Simulation summary

compound, symmetry, functional, result
rhombohedral GdNaO2, R-3m, r²SCAN, unit cell volume (hexagonal axes) 172.0 Å³; number of atoms in the cell 12
orthorhombic Nb6TaZr, Amm2, HISS, cell volume (16 atoms) 296.9 Å³; volume per atom 18.56 Å³
orthorhombic SnPbCo2W2Ta2, Pmma, r²SCAN, unit cell volume (Z = 2) 299.7 Å³; volume per atom 18.73 Å³
CaAl2Si2-type Cd2BaAs2, P-3m1, LDA, conventional cell volume 129.4 Å³; number of atoms in the cell 5; volume per atom 25.88 Å³
trigonal Zn5BeLi18P3, P31m, PBEsol, volume of the unit cell 361.5 Å³; number of formula units Z 1; volume per atom 13.39 Å³
La3Mg2Al, P-3m1, r²SCAN, conventional cell volume (Z = 1) 179.7 Å³; volume per atom 29.95 Å³
hexagonal CuScGe, P-62m, r²SCAN+rVV10, unit cell volume (Z = 3) 143.4 Å³
orthorhombic MnLiGe2O6, Pmna, r²SCAN+U+rVV10, cell volume V 222.6 Å³; number of formula units Z 2
orthorhombic LiClO4, Pnma, vdW-DF3-opt2, volume of the unit cell 281.3 Å³; number of formula units Z 4
rhombohedral Rb4SSe, R-3m, PET-OMAD-S (machine-learned potential), conventional cell volume (hexagonal axes) 715.4 Å³; number of formula units Z 3; volume per atom 39.75 Å³
tetragonal AgLiF2, P4/mmm, SevenNet-0 (machine-learned potential), cell volume (Z = 1) 54.95 Å³
tetragonal MgRb3H5, I4/mcm, r²SCAN, volume of the unit cell 765.4 Å³; number of atoms in the cell 36
rhombohedral Cd3BiO6, R-3, r²SCAN, unit cell volume (hexagonal axes) 859.2 Å³; number of atoms in the cell 60
orthorhombic AlGa2InO6, Pna2_1, r²SCAN, cell volume V 432.4 Å³; number of formula units Z 4; volume per atom 10.81 Å³
Y3NiO6, Cmc21, PBE+U, cell volume V 536.8 Å³; number of formula units Z 4
cubic In4SbP3, P-43m, PBE, cell volume V 230.2 Å³; number of formula units Z 1